Task: estimate the r²SCAN result for Pd12Pt3Au (P4/mmm).
Answer: conventional cell volume 242.6 Å³ and number of atoms in the cell 16

Q: What does WC give for tetragonal Y2AsBr3 (P4/mmm)?
A: The unit cell volume is 177.8 Å³ and the number of atoms in the cell is 6.

Q: What does SevenNet-l3i5 (machine-learned potential) give for orthorhombic MnS2 (Pnnm)?
A: The cell volume is 85.05 Å³ and the number of formula units Z is 2.

Q: What does r²SCAN give for tetragonal HfNiRh4Zn2 (P4/mmm)?
A: The unit cell volume (8 atoms) is 111.8 Å³ and the volume per atom is 13.98 Å³.

Task: estimate the PBEsol result for trigonal Ta3Hf3C2N (P3).
Answer: unit cell volume 129.3 Å³ and number of formula units Z 1

Task: estimate the r²SCAN+rVV10 result for tetragonal Ca4SbAsO (I4mm).
Answer: volume of the conventional unit cell 336.1 Å³ and number of formula units Z 2

Task: estimate the r²SCAN+rVV10 result for monoclinic MnV2O6.
Answer: volume of the unit cell 196.2 Å³, number of atoms in the cell 18 and volume per atom 10.90 Å³

Q: What does r²SCAN+rVV10 give for trigonal InSb4Te7 (P-3m1)?
A: The volume of the unit cell (12 atoms) is 386.2 Å³ and the volume per atom is 32.18 Å³.

Task: estimate the SevenNet-0 (machine-learned potential) result for tetragonal Nb2VSi2 (P4/mbm).
Answer: unit-cell volume (Z = 2) 151.5 Å³

Q: What does SevenNet-0 (machine-learned potential) give for tetragonal KAuSe2 (P4/mbm)?
A: The unit-cell volume is 232.6 Å³ and the number of formula units Z is 2.

Q: What does r²SCAN give for NaLaTiO4 (P4/nmm)?
A: The unit cell volume is 185.1 Å³ and the number of atoms in the cell is 14.

Q: What does r²SCAN+rVV10 give for RbLiLa2S4 (R-3m)?
A: The volume of the conventional unit cell (hexagonal axes) is 636.5 Å³ and the number of atoms in the cell is 24.

Task: estimate the LDA result for gamma-GaSe (R3m).
Answer: volume of the unit cell (hexagonal axes) 281.4 Å³ and number of formula units Z 6

Task: estimate the r²SCAN result for Ag5PS4Cl2 (Amm2).
Answer: unit cell volume 517.0 Å³ and number of atoms in the cell 24

Q: What does LDA give for monoclinic SrAl2O4 (C2)?
A: The unit-cell volume is 373.2 Å³, the number of formula units Z is 4 and the volume per atom is 13.33 Å³.

Task: estimate the OFR2 result for cubic TaOs2In (Fm-3m).
Answer: unit cell volume (16 atoms) 256.6 Å³

Task: estimate the HSE06 result for trigonal Cs2LiGaF6 (P-3m1).
Answer: volume of the conventional unit cell 176.2 Å³, number of atoms in the cell 10 and volume per atom 17.62 Å³

Task: estimate the optB88-vdW result for La3ScO6 (R3).
Answer: unit cell volume (hexagonal axes) 475.9 Å³, number of formula units Z 3 and volume per atom 15.86 Å³

Q: What does PBEsol give for cristobalite-type GeO2 (P4_12_12)?
A: The volume of the unit cell (12 atoms) is 176.9 Å³.

Q: What does GFN1-xTB (tight binding) give for hcp Cu (P63/mmc)?
A: The cell volume (2 atoms) is 28.02 Å³.

Task: estimate the PBEsol result for trigonal Cd2HgSe3 (P3m1).
Answer: volume of the unit cell 171.0 Å³ and number of formula units Z 1

Task: estimate the PET-OMat-S (machine-learned potential) result for Ni6AgBi (P4/mmm).
Answer: unit-cell volume 105.2 Å³ and number of atoms in the cell 8

Q: What does r²SCAN+U+rVV10 give for orthorhombic Fe3S2Br5 (Imm2)?
A: The cell volume (20 atoms) is 606.6 Å³ and the volume per atom is 30.33 Å³.

Q: What does r²SCAN give for monoclinic Ba2Ca2Zn2Bi3As (Cm)?
A: The volume of the unit cell is 638.7 Å³ and the number of atoms in the cell is 20.

Task: estimate the HSE06 result for AgAuInGaO4 (Pmma).
Answer: conventional cell volume (Z = 2) 214.7 Å³

Q: What does PET-OMat-S (machine-learned potential) give for rhombohedral MnAu (R-3m) (remark: not the ground state)?
A: The volume of the unit cell (hexagonal axes, 6 atoms) is 100.6 Å³.

Q: What does rev-vdW-DF2 give for trigonal LuHBrI (P3m1)?
A: The conventional cell volume (Z = 4) is 368.7 Å³.

Task: estimate the r²SCAN+D3(BJ) result for tetragonal TiTa2Sb (P4_2/mmc).
Answer: unit cell volume (Z = 2) 142.3 Å³

Q: What does r²SCAN give for triclinic BiCuF6 (P1)?
A: The cell volume (Z = 1) is 99.84 Å³ and the volume per atom is 12.48 Å³.

Task: estimate the OFR2 result for rhombohedral Cu2HfBr6 (R-3).
Answer: unit cell volume (hexagonal axes, Z = 3) 704.4 Å³

Q: What does r²SCAN+U give for monoclinic ZnCoSi2O6 (C2/c)?
A: The cell volume (40 atoms) is 441.2 Å³.

Task: estimate the r²SCAN result for orthorhombic W2IrPt (Pmmm).
Answer: volume of the conventional unit cell 60.29 Å³, number of atoms in the cell 4 and volume per atom 15.07 Å³